## strontium pernitride (space group C2/c)
r²SCAN results
number of electrons in occupied 2p states per N atom: 3.7
nitrogen 2p band centre (filled states only, Fermi level at zero): -5.77 eV

## Ni6 Pt1 Rh1 (space group P4/mmm)
r²SCAN results
number of electrons in occupied 3d states per Ni atom: 8.7
nickel 3d band centre (filled states only, Fermi level at zero): -2.32 eV
number of electrons in occupied 4d states per Rh atom: 8.4
rhodium 4d band centre (filled states only, Fermi level at zero): -3.06 eV
number of electrons in occupied 5d states per Pt atom: 9.1
platinum 5d band centre (filled states only, Fermi level at zero): -3.93 eV

## Mg1 O4 V2 (space group P1)
r²SCAN+U results
number of electrons in occupied 3d states per V atom: 3.1
mean energy of the filled vanadium 3d states measured from the valence band edge: -2.64 eV
number of electrons in occupied 2p states per O atom: 5.2
mean energy of the filled oxygen 2p states measured from the valence band edge: -4.60 eV

## Cu1 S1 Sc3 (space group Cmcm)
r²SCAN results
number of electrons in occupied 3d states per Sc atom: 1.9
scandium 3d band centre (filled states only, Fermi level at zero): -1.72 eV
number of electrons in occupied 3d states per Cu atom: 9.7
copper 3d band centre (filled states only, Fermi level at zero): -3.31 eV
number of electrons in occupied 3p states per S atom: 4.7
sulfur 3p band centre (filled states only, Fermi level at zero): -5.28 eV

## Al1 Cr4 Nb5 (space group P4/mmm)
r²SCAN results
number of electrons in occupied 4d states per Nb atom: 4.3
niobium 4d band centre (filled states only, Fermi level at zero): -2.25 eV
number of electrons in occupied 3d states per Cr atom: 5.1
chromium 3d band centre (filled states only, Fermi level at zero): -1.59 eV
number of electrons in occupied 3p states per Al atom: 2.2
aluminum 3p band centre (filled states only, Fermi level at zero): -3.09 eV

## Eu1 Tl2 (space group P6₃/mmc)
r²SCAN results
number of electrons in occupied 6p states per Tl atom: 1.9
thallium 6p band centre (filled states only, Fermi level at zero): -2.54 eV

## Cu6 La1 P2 (space group P4/mmm)
r²SCAN results
number of electrons in occupied 3p states per P atom: 4.0
phosphorus 3p band centre (filled states only, Fermi level at zero): -3.94 eV

## Co1 Ir2 Mo1 (space group Ama2)
r²SCAN results
number of electrons in occupied 4d states per Mo atom: 5.2
molybdenum 4d band centre (filled states only, Fermi level at zero): -3.57 eV
number of electrons in occupied 3d states per Co atom: 7.7
cobalt 3d band centre (filled states only, Fermi level at zero): -2.52 eV
number of electrons in occupied 5d states per Ir atom: 7.9
iridium 5d band centre (filled states only, Fermi level at zero): -4.00 eV

## La6 Sb5 Te1 (space group C2/m)
r²SCAN+rVV10 results
number of electrons in occupied 5d states per La atom: 2.0
number of electrons in occupied 4f states per La atom: 0.2
lanthanum 4f band centre (filled states only, Fermi level at zero): -1.80 eV
number of electrons in occupied 5s states per Sb atom: 1.5
antimony 5s band centre (filled states only, Fermi level at zero): -8.99 eV
number of electrons in occupied 5p states per Sb atom: 3.8

## Au2 Pd2 Ti1 (space group P2₁/m)
r²SCAN results
number of electrons in occupied 3d states per Ti atom: 2.7
titanium 3d band centre (filled states only, Fermi level at zero): -2.23 eV
number of electrons in occupied 4d states per Pd atom: 9.3
palladium 4d band centre (filled states only, Fermi level at zero): -2.91 eV
number of electrons in occupied 5d states per Au atom: 9.6
gold 5d band centre (filled states only, Fermi level at zero): -4.79 eV

## F6 In1 Mn1 Mo1 (space group P3̄1c)
r²SCAN+U results
number of electrons in occupied 3d states per Mn atom: 5.1
mean energy of the filled manganese 3d states measured from the valence band edge: -2.40 eV
number of electrons in occupied 5s states per In atom: 1.9
mean energy of the filled indium 5s states measured from the valence band edge: -1.35 eV
number of electrons in occupied 5p states per In atom: 0.3
mean energy of the filled indium 5p states measured from the valence band edge: -4.96 eV

## C₂₂H₃₂F₁₂N₈P₂Pd (space group P1̄)
r²SCAN+rVV10 results
number of electrons in occupied 2p states per C atom: 2.9
mean energy of the filled carbon 2p states measured from the valence band edge: -5.00 eV
number of electrons in occupied 3p states per P atom: 0.8
mean energy of the filled phosphorus 3p states measured from the valence band edge: -7.98 eV
number of electrons in occupied 2p states per F atom: 5.6
mean energy of the filled fluorine 2p states measured from the valence band edge: -4.87 eV

## Mg1 Pd4 Zn2 Zr1 (space group P4/mmm)
r²SCAN results
number of electrons in occupied 4d states per Zr atom: 3.1
zirconium 4d band centre (filled states only, Fermi level at zero): -3.02 eV
number of electrons in occupied 4d states per Pd atom: 9.4
palladium 4d band centre (filled states only, Fermi level at zero): -3.55 eV
number of electrons in occupied 3d states per Zn atom: 10
zinc 3d band centre (filled states only, Fermi level at zero): -7.42 eV

## O9 Sb3 Y1 (space group P2₁/m)
r²SCAN results
number of electrons in occupied 2p states per O atom: 5.0
mean energy of the filled oxygen 2p states measured from the valence band edge: -2.65 eV

## SnSb (space group I4mm)
r²SCAN+rVV10 results
number of electrons in occupied 5p states per Sb atom: 3.3
antimony 5p band centre (filled states only, Fermi level at zero): -2.94 eV

## Co(C₄H₆N₈)(N₃)₂ (space group P1̄)
r²SCAN+rVV10 results
number of electrons in occupied 3d states per Co atom: 7.3
mean energy of the filled cobalt 3d states measured from the valence band edge: -2.03 eV
number of electrons in occupied 2p states per C atom: 2.5
mean energy of the filled carbon 2p states measured from the valence band edge: -6.94 eV
number of electrons in occupied 2p states per N atom: 2.9
mean energy of the filled nitrogen 2p states measured from the valence band edge: -5.47 eV

## Bi2 Cs3 (space group C2/c)
r²SCAN+rVV10 results
number of electrons in occupied 5p states per Cs atom: 6.0
cesium 5p band centre (filled states only, Fermi level at zero): -9.90 eV
number of electrons in occupied 6s states per Bi atom: 1.8
bismuth 6s band centre (filled states only, Fermi level at zero): -10.10 eV
number of electrons in occupied 6p states per Bi atom: 4.1
bismuth 6p band centre (filled states only, Fermi level at zero): -1.34 eV

## F1 O5 Pb1 Se1 V1 (space group Pbca)
r²SCAN results
number of electrons in occupied 6s states per Pb atom: 1.9
mean energy of the filled lead 6s states measured from the valence band edge: -4.68 eV
number of electrons in occupied 6p states per Pb atom: 0.7
mean energy of the filled lead 6p states measured from the valence band edge: -3.35 eV
number of electrons in occupied 3d states per V atom: 2.9
mean energy of the filled vanadium 3d states measured from the valence band edge: -3.13 eV

## Nb10Mo (space group C2/m)
r²SCAN results
number of electrons in occupied 4d states per Nb atom: 4.2
niobium 4d band centre (filled states only, Fermi level at zero): -1.70 eV
number of electrons in occupied 4d states per Mo atom: 5.3
molybdenum 4d band centre (filled states only, Fermi level at zero): -1.87 eV

## Na3Bi(AsO4)(BO3) (space group P21/m)
r²SCAN results
number of electrons in occupied 4s states per As atom: 0.5
mean energy of the filled arsenic 4s states measured from the valence band edge: -8.59 eV
number of electrons in occupied 4p states per As atom: 1.2
mean energy of the filled arsenic 4p states measured from the valence band edge: -5.01 eV
number of electrons in occupied 2p states per O atom: 5.0
mean energy of the filled oxygen 2p states measured from the valence band edge: -2.60 eV

## Co2 Mn1 Pt9 (space group P4/mmm)
r²SCAN results
number of electrons in occupied 3d states per Mn atom: 5.5
manganese 3d band centre (filled states only, Fermi level at zero): -2.89 eV
number of electrons in occupied 3d states per Co atom: 7.5
cobalt 3d band centre (filled states only, Fermi level at zero): -2.78 eV
number of electrons in occupied 5d states per Pt atom: 9.0
platinum 5d band centre (filled states only, Fermi level at zero): -3.57 eV

## Ni2 O6 Pd1 Ti1 (space group R3)
r²SCAN+U results
number of electrons in occupied 3d states per Ni atom: 8.2
mean energy of the filled nickel 3d states measured from the valence band edge: -2.74 eV
number of electrons in occupied 4d states per Pd atom: 7.9
mean energy of the filled palladium 4d states measured from the valence band edge: -4.01 eV
number of electrons in occupied 3d states per Ti atom: 1.9
mean energy of the filled titanium 3d states measured from the valence band edge: -3.97 eV

## Ba1 Ca1 Cd1 Sb2 (space group Cmc2₁)
r²SCAN+rVV10 results
number of electrons in occupied 5p states per Sb atom: 4.8
mean energy of the filled antimony 5p states measured from the valence band edge: -1.88 eV

## Ba1 Cu1 La1 Te3 (space group P2₁/m)
r²SCAN+rVV10 results
number of electrons in occupied 5p states per Ba atom: 6.0
mean energy of the filled barium 5p states measured from the valence band edge: -13.55 eV
number of electrons in occupied 5d states per La atom: 1.9
number of electrons in occupied 4f states per La atom: 0.2
mean energy of the filled lanthanum 4f states measured from the valence band edge: -1.47 eV
number of electrons in occupied 3d states per Cu atom: 9.9

## Cu1 Ni1 Sn1 (space group P4₂/mmc)
r²SCAN results
number of electrons in occupied 5p states per Sn atom: 3.0
tin 5p band centre (filled states only, Fermi level at zero): -3.69 eV

## Ge1 P3 Rh6 Sc1 (space group P6̄)
r²SCAN results
number of electrons in occupied 3d states per Sc atom: 1.8
scandium 3d band centre (filled states only, Fermi level at zero): -2.82 eV
number of electrons in occupied 4d states per Rh atom: 8.3
rhodium 4d band centre (filled states only, Fermi level at zero): -3.16 eV
number of electrons in occupied 4s states per Ge atom: 1.4
germanium 4s band centre (filled states only, Fermi level at zero): -9.88 eV

## Ba2 Cu2 Fe2 La2 O11 (space group P4mm)
r²SCAN+U results
number of electrons in occupied 3d states per Cu atom: 9.1
copper 3d band centre (filled states only, Fermi level at zero): -3.97 eV
number of electrons in occupied 3d states per Fe atom: 5.7
iron 3d band centre (filled states only, Fermi level at zero): -5.69 eV
number of electrons in occupied 2p states per O atom: 5.1
oxygen 2p band centre (filled states only, Fermi level at zero): -2.72 eV

## Ba2Au6SiBi (space group R-3m)
r²SCAN results
number of electrons in occupied 6s states per Bi atom: 1.9
bismuth 6s band centre (filled states only, Fermi level at zero): -10.92 eV
number of electrons in occupied 6p states per Bi atom: 3.9
bismuth 6p band centre (filled states only, Fermi level at zero): -2.84 eV

## Ba2 Ga1 N1 Pt1 (space group P2₁/m)
r²SCAN+rVV10 results
number of electrons in occupied 4p states per Ga atom: 2.0
gallium 4p band centre (filled states only, Fermi level at zero): -3.04 eV
number of electrons in occupied 2p states per N atom: 4.5
nitrogen 2p band centre (filled states only, Fermi level at zero): -2.47 eV

## Mg1 Sb3 Zr5 (space group P6₃/mcm)
r²SCAN results
number of electrons in occupied 4d states per Zr atom: 3.4
zirconium 4d band centre (filled states only, Fermi level at zero): -1.95 eV
number of electrons in occupied 5s states per Sb atom: 1.5
antimony 5s band centre (filled states only, Fermi level at zero): -10.36 eV
number of electrons in occupied 5p states per Sb atom: 3.6
antimony 5p band centre (filled states only, Fermi level at zero): -3.81 eV

## Cu1 Pt1 Rh1 Zr1 (space group Pmmm)
r²SCAN results
number of electrons in occupied 4d states per Zr atom: 3.0
zirconium 4d band centre (filled states only, Fermi level at zero): -3.97 eV
number of electrons in occupied 4d states per Rh atom: 8.4
rhodium 4d band centre (filled states only, Fermi level at zero): -3.17 eV
number of electrons in occupied 5d states per Pt atom: 9.0
platinum 5d band centre (filled states only, Fermi level at zero): -4.31 eV

## NaMgSb (space group P4/nmm)
r²SCAN+rVV10 results
number of electrons in occupied 5s states per Sb atom: 1.8
mean energy of the filled antimony 5s states measured from the valence band edge: -8.67 eV
number of electrons in occupied 5p states per Sb atom: 4.8
mean energy of the filled antimony 5p states measured from the valence band edge: -1.70 eV